Computed values

ThOTe in P4/nmm was studied in rev-vdW-DF2, where its net moment per formula unit equals 0.00 μB.
Within DFT (r2SCAN), the strontium aluminum osmium oxide SrAlOsO5 in C2/c is found to have a net moment per formula unit of 0.00 μB.
Zr2Si3 in I-4m2 was studied in DFT (r2SCAN), where its net moment per formula unit equals 0.00 μB.
the zirconium vanadium oxide Zr3VO in Cmcm was studied in hybrid DFT (HSE06) (remark: another spin order may be lower), where its net moment per formula unit equals 2.62 μB.
Within r²SCAN+rVV10, the Ir-Cd-In compound IrCdIn in C2/c is found to have a net moment per formula unit of 0.00 μB.
UPb in Pm-3m was studied in DFT (PBEsol) (remark: another spin order may be lower), where its net moment per formula unit equals 3.32 μB.
CsTbTe4 in P4/nbm was studied in DFT (r2SCAN) (remark: 4f moments left out), where its net moment per formula unit equals 0.00 μB.
the manganese nickel aluminum carbide Mn6NiAlC2 in P4/mmm was studied in DFT (PBE) (remark: another spin order may be lower), where its net moment per formula unit equals 9.95 μB.